Simulation summary

r²SCAN predicts that Al$_{3}$B$_{2}$O$_{20}$P$_{5}$ [C2] has a net magnetic moment of 0.00 μB per atom. r²SCAN gives Ta2WB2 [P4/mbm] a net magnetic moment of 0.00 μB per atom. r²SCAN predicts that K$_{2}$O [P2$_{1}$/c] has a net magnetic moment of 0.00 μB per atom. r²SCAN predicts that Be$_{2}$Li [Fd-3m] has a net magnetic moment of 0.00 μB per atom. r²SCAN+U+rVV10 gives AgCl$_{4}$Ni [P2/m] a net magnetic moment of 0.00 μB per atom. r²SCAN predicts that Pa2Ir2In [P4/mbm] has a net magnetic moment of 0.00 μB per atom. r²SCAN gives L21 MnNi$_{2}$Si a net magnetic moment of 1.07 μB per atom. r²SCAN+rVV10 predicts that BiIrY [F-43m] has a net magnetic moment of 0.00 μB per atom. r²SCAN+rVV10 gives Mg$_{3}$N$_{4}$W [Fmm2] a net magnetic moment of 0.00 μB per atom. r²SCAN gives KTaOF4 [Immm] a net magnetic moment of 0.00 μB per atom. r²SCAN predicts that La$_{3}$N$_{6}$Ta$_{2}$ [I4/mmm] has a net magnetic moment of 0.00 μB per atom. r²SCAN gives UNpWB6 [P6mm] a net magnetic moment of 0.00 μB per atom. r²SCAN+rVV10 gives SrNiGe2 [Cmcm] a net magnetic moment of 0.00 μB per atom. r²SCAN+rVV10 gives S$_{28}$Ti$_{9}$Zr$_{5}$ [P2/m] a net magnetic moment of 0.00 μB per atom. vdW-DF3-opt2 predicts that Zr(HPO3)2 [P-3m1] has a net magnetic moment of 0.00 μB per atom. HSE predicts that Li$_{8}$O$_{6}$Sn [R-3] has a net magnetic moment of 0.00 μB per atom. r²SCAN+rVV10 gives Al$_{3}$Ba$_{3}$C$_{16}$ [P6/mmm] a net magnetic moment of 0.00 μB per atom. HSEsol gives CsRb2I3 [Immm] a net magnetic moment of 0.00 μB per atom. GGA-PBE gives pyrite-type Bi$_{2}$Pt [Pa-3] a net magnetic moment of 0.00 μB per atom. r²SCAN predicts that Nb7MoC8 [Fm-3m] has a net magnetic moment of 0.00 μB per atom. r²SCAN predicts that TlCrMo2O8 [P-3] has a net magnetic moment of 0.00 μB per atom. r²SCAN+rVV10 predicts that Bi$_{2}$GeSe$_{4}$ [R-3m] has a net magnetic moment of 0.00 μB per atom. r²SCAN gives BKPt [P-6m2] a net magnetic moment of 0.00 μB per atom. r²SCAN+rVV10 gives Ba$_{2}$SnSr$_{2}$Te$_{5}$ [Imm2] a net magnetic moment of 0.00 μB per atom.